DFT results

At the r2SCAN with spin–orbit coupling level, Co6Fe (space group I4/mmm) shows a MAE per unit volume of -0.28 MJ/m³, a magnetic anisotropy ΔE of -0.019 meV per magnetic atom and a spin magnetization of 2.15 T. At the r²SCAN level, Al2SiS (space group I-42d) shows an electron DOS effective mass of 0.59 m_e, a conduction-band effective DOS at 300 K of 1.1e+19 cm^-3, an energy separation between the two lowest conduction bands of 0.00 eV, a mh of 0.70 m_e, a hole DOS effective mass of 2.1 m_e and a valence band effective density of states Nv at 300 K of 7.9e+19 cm^-3. According to r²SCAN, YbIrSb (space group Pnma) has a Drude plasma energy ħΩ_p of 2.98 eV, a root-mean-square Fermi velocity of 2.16 ×10⁵ m/s, a λ × ρ0 of 16.9 ×10⁻¹⁶ Ω m², a minimum plasma frequency of 2.55 eV, an ωp,max of 3.52 eV and a resistivity × MFP along the best axis of 12.6 ×10⁻¹⁶ Ω m². According to r²SCAN, ReSm2C2 (space group Pnma) has a single-crystal elastic constant C44 of 49.4 GPa, a single-crystal elastic constant C55 of 80.5 GPa and a single-crystal elastic constant C66 of 62.3 GPa. According to r2SCAN with HSE06 band edges, a Si_{N} center in MgCN2 (space group P63/mmc) (remark: further charges may be stable) has a photoluminescence linewidth at 300 K for recombination of a conduction-band electron with the defect in charge state 0 of 0.65 eV. At the r²SCAN level, NiMoCaP2 (space group I-4m2) shows a ⟨V_Bader⟩(Ca) of 13.9 Å³, a ⟨V_Bader⟩(Mo) of 15.6 Å³, a ⟨V_Bader⟩(Ni) of 12.8 Å³ and a ⟨V_Bader⟩(P) of 21.8 Å³. According to r²SCAN, Zn2Ir4MgGe (space group P4/mmm) has an electronic density of states at the Fermi level N(EF) of 0.22 per eV per atom. At the PBEsol+U level, blossite (V2Cu2O7) shows a static dielectric constant ε0 of 14.2. At the PBEsol level, a Hf_{Y} center in Sc4YMg (space group P4/mmm) (substituted fraction x = 1/4) shows a substitution energy E_sub of 0.22 eV. At the r²SCAN level, CoCu6GeS8 (space group F-43m) shows a shear modulus μ of 28.1 GPa, an E-modulus of 76.0 GPa, a Poisson ratio of 0.35, a ρ of 4.54 g/cm^3, a bulk modulus of 86.3 GPa and a universal elastic anisotropy (AU) of 0.65. At the PET-OMat-S (machine-learned potential) level, Cu2MgGeTe4 (space group I-42m) (remark: without LO-TO splitting) shows a highest phonon wavenumber at q = 0 (without LO–TO splitting) of 253 1/cm. At the r2SCAN+rVV10 level, Zn2La4O (space group I4/mmm) shows a ρ of 6.26 g/cm^3, an E_hull (compound itself excluded from the hull) of 42 meV/atom, an E_coh per atom of 4.34 eV/atom and a DOS at the Fermi level of 0.41 per eV per atom. According to HSE06, MnNi3Li3O8 (space group P-1) has a calculated band gap of 1.98 eV. At the r2SCAN+U+rVV10 level, K3AgMn2Cl9 (space group P-3m1) shows a magnetic moment per atom of 0.60 Bohr magnetons per atom. At the r2SCAN+rVV10 and r2SCAN level, 1T-ZrSe2 (space group P-3m1) shows a Fröhlich α (electrons) of 1.19, an Eb (electron polaron) of 32 meV, a polaron-renormalized electron effective mass of 0.67 m_e, a hole Fröhlich parameter αh of 1.43, a hole polaron binding energy of 40 meV and a mean LO phonon frequency ωLO of 27 meV. At the r²SCAN level, Ti2MoNi (space group P4/mmm) shows an electronic density of states at the Fermi level N(EF) of 0.87 per eV per atom. According to r2SCAN with spin–orbit coupling, HgF2 (space group Fm-3m) has a VB split-off energy of 0.48 eV, a valence-band spin splitting of 0.00 meV, a linear-in-k valence-band spin-splitting parameter of 0.00 eV Å, a conduction-band spin splitting Δc of 0.00 meV and a conduction-band spin-splitting constant α of 0.00 eV Å. According to r2SCAN+rVV10, MnLuRbSe3 (space group Cmcm) has an absolute value of the nuclear quadrupole coupling constant of lutetium of 734 MHz, a highest nuclear quadrupole resonance frequency of lutetium of 156 MHz, a principal EFG component Vzz at the Mn site of -3.12 ×10²¹ V/m², a Mn quadrupolar asymmetry parameter ηQ of 0.01, an absolute value of the nuclear quadrupole coupling constant of manganese of 24.9 MHz and a highest nuclear quadrupole resonance frequency of manganese of 7.48 MHz. At the vdW-DF2 level, a Bi2Ti6N(0001) slab (space group P-3m1) (thickness t = 14.4 Å) shows an electronic density of states near the Fermi level (within about 0.2 eV) of 1.304 states/eV per atom. According to r2SCAN+rVV10, HgMg2Rb3Cl9 (space group P-3m1) has an electron DOS effective mass of 0.41 m_e, a conduction-band effective DOS at 300 K of 6.5e+18 cm^-3, an energy separation between the two lowest conduction bands of 3.42 eV, a mh of 2.8 m_e, a hole DOS effective mass of 10 m_e and a valence band effective density of states Nv at 300 K of 8.2e+20 cm^-3. At the r²SCAN level, Ni9Ge2Si (space group P4/mmm) shows a Fermi-level DOS projected onto Ni 3d orbitals (per eV per Ni atom) of 0.62, a Fermi-level DOS projected onto Ge 4s orbitals (per eV per Ge atom) of 0.00, a Fermi-level DOS projected onto Ge 4p orbitals (per eV per Ge atom) of 0.059 and a Fermi-level DOS projected onto Si 3p orbitals (per eV per Si atom) of 0.053. At the HSE06 level, Sr2CuO4 (space group I4/mmm) (at 8 GPa) shows a calculated band gap of 0.00 eV. According to r2SCAN+rVV10, K2ZnTe2 (space group Ibam) (at 300 K) has a median phonon MFP for thermal transport of 19 nm, a median vg (heat carriers) of 1.4 km s⁻¹ and a median relaxation time of heat-carrying phonons of 10 ps. At the GAM level, SnPb3SeTe3 (space group P4/mmm) ((001) plane strained biaxially by +3%) shows a lowest zone-center optical phonon frequency (negative if imaginary) of -81.34 1/cm. According to r2SCAN+rVV10, Cs3O (space group P63/mcm) has a principal EFG component Vzz at the Cs site of 14.3 ×10²¹ V/m², a Cs quadrupolar asymmetry parameter ηQ of 0.63, an absolute value of the nuclear quadrupole coupling constant of cesium of 1.19 MHz, a highest nuclear quadrupole resonance frequency of cesium of 0.244 MHz, a principal EFG component Vzz at the O site of -1.54 ×10²¹ V/m² and an O quadrupolar asymmetry parameter ηQ of 0.00. In experiments on Fe23Y6 (Fm-3m), the saturation moment per atom is 1.49 μB (Th6Mn23 type, bulk magnetization). According to r2SCAN with spin–orbit coupling, Th6Mn23-type Fe23Y6 (space group Fm-3m) has a spin magnetization of 1.42 T. At the LDA+U level, Al2Cd2Se3Te2 (space group P-3m1) (remark: doubtful) shows a direction-averaged hole mass mh (harmonic mean) of 0.590 m_e. At the r2SCAN+rVV10 level, PtK2S15 (space group Cc) shows a shortest S–S bond length of 2.02 Å, a Pt–S nearest-neighbor distance of 2.40 Å and a K–S nearest-neighbor distance of 3.12 Å. At the HSE06 with spin–orbit coupling level, n-type carriers in La2SrO4 (space group Fd-3m) shows a maximum power factor divided by relaxation time at 300 K with a Seebeck coefficient magnitude of at least 100 μV/K of 3.2 ×10¹⁰ W/(m K² s) and a maximum power factor divided by relaxation time at 600 K with a Seebeck coefficient magnitude of at least 100 μV/K of 23 ×10¹⁰ W/(m K² s). According to r²SCAN, the (011) surface of Y2ScIrGa3Ge2 (space group Amm2) (ending in Sc over Ge and, on the other side, ending in Y over Ge) has an averaged surface energy E_surf of 1.13 J/m² and a mean tensile surface stress averaged over in-plane directions of 0.9 N/m. According to r²SCAN, Pd6Ca2Te (space group C2/m) has a calculated band gap with SOC of 0.00 eV. According to r²SCAN, Pt4NiV5 (space group P4/mmm) has a μ0M of 0.035 T and a P(EF) of 1 %.